Calculated properties

Crystal  Symmetry  Theory  Remark  Result
NaGaSi2O6  C2/c  MACE-MPA-0 (machine-learned potential)  -  cell volume V 436.6 Å³; number of formula units Z 4
Ga4Te5Se  P1  PET-OMat-S (machine-learned potential)  -  cell volume (10 atoms) 322.2 Å³
Ca2RhIn6  P-3m1, No. 164  r2SCAN meta-GGA  -  unit cell volume 220.1 Å³; number of formula units Z 1
NiRh3Ga2  P-3m1, No. 164  r2SCAN meta-GGA  -  unit-cell volume (6 atoms) 78.90 Å³
FeTi6N4  Cmcm, No. 63  r2SCAN meta-GGA  -  unit cell volume 477.0 Å³; number of atoms in the cell 44; volume per atom 10.84 Å³
Zn2Si2As3Sb  C2  DFT-LDA  -  unit-cell volume (16 atoms) 358.3 Å³
MoRh2Al  I4/mmm  r2SCAN meta-GGA  doubtful  unit cell volume (8 atoms) 114.1 Å³
Fe5Al6  Immm  r2SCAN meta-GGA  -  volume of the conventional unit cell 291.9 Å³; number of atoms in the cell 22; volume per atom 13.27 Å³
KCO2N3  P21/c, No. 14  r2SCAN meta-GGA  -  volume of the unit cell 412.4 Å³; number of atoms in the cell 28; volume per atom 14.73 Å³
KYRuH6  F-43m  PBE0  -  cell volume V (36 atoms) 384.0 Å³
KNa4CuP2  R-3m, No. 166  r2SCAN meta-GGA  -  cell volume V (hexagonal axes, 24 atoms) 554.9 Å³
CsY2TlSe4  P-6m2, No. 187  SG4  -  unit cell volume (Z = 1) 234.9 Å³
Ba2TaSnO6  P4/mmm, No. 123  PET-OMat-S (machine-learned potential)  -  unit cell volume (10 atoms) 150.0 Å³; volume per atom 15.00 Å³
WMo3Se5Te3  P3m1, No. 156  rVV10  -  unit cell volume (12 atoms) 278.4 Å³; volume per atom 23.20 Å³
CoNiAl6  R3m, No. 160  EAM (force field)  -  unit cell volume (hexagonal axes, 24 atoms) 368.1 Å³
calcite-type ScBO3  -  DFT (PBE)  -  unit cell volume (hexagonal axes) 305.8 Å³; number of atoms in the cell 30